{"formula": "metacinnabar (mercury sulfide)", "xc": "r2SCAN", "volume of the conventional unit cell (8 atoms) [Å³]": 208.4}
{"formula": "tetragonal Fe₅Co₅Al₆Si₄", "sg": "P4/m, No. 83", "xc": "r2SCAN", "volume of the conventional unit cell (Z = 1) [Å³]": 216.2, "volume per atom [Å³]": 10.81}
{"formula": "SrTa2O6", "sg": "Pbcn", "xc": "r2SCAN+rVV10", "volume of the conventional unit cell [Å³]": 477.0, "number of formula units Z": 4, "volume per atom [Å³]": 13.25}
{"formula": "cubic FeNi₇", "sg": "Fm3̄m, No. 225", "xc": "r2SCAN", "volume of the conventional unit cell (Z = 4) [Å³]": 341.8}
{"formula": "trigonal copper gallium telluride", "sg": "P3m1, No. 156", "xc": "PET-OMat-S (machine-learned potential)", "volume of the conventional unit cell (4 atoms) [Å³]": 113.7}
{"formula": "monoclinic KBa₃InAs₂Te₂", "sg": "P2/m, No. 10", "xc": "r2SCAN+rVV10", "volume of the conventional unit cell (Z = 2) [Å³]": 670.3}
{"formula": "monoclinic ordered Ba₀.₅Sr₀.₅TiO₃", "sg": "Cm, No. 8", "xc": "r2SCAN+D3(BJ)", "volume of the conventional unit cell [Å³]": 246.2, "number of atoms in the cell": 20}
{"formula": "monoclinic AgInHfS₄", "sg": "P2/m, No. 10", "xc": "r2SCAN+rVV10", "volume of the conventional unit cell (Z = 1) [Å³]": 155.2}
{"formula": "3C-silver", "xc": "SCC-DFTB (tight binding)", "volume of the conventional unit cell (4 atoms) [Å³]": 77.06}
{"formula": "rhombohedral Ca₂YCu₂Si₂S", "sg": "R3̄m, No. 166", "xc": "r2SCAN", "volume of the conventional unit cell (hexagonal axes, 24 atoms) [Å³]": 488.2}
{"formula": "tetragonal V₁₀MnCuSi₄", "sg": "I4̄2m, No. 121", "xc": "BEEF-vdW", "volume of the conventional unit cell [Å³]": 406.7, "number of formula units Z": 2}
{"formula": "trigonal ZrSnS₄", "sg": "P3̄m1, No. 164", "xc": "LDA", "volume of the conventional unit cell [Å³]": 127.6, "number of atoms in the cell": 6}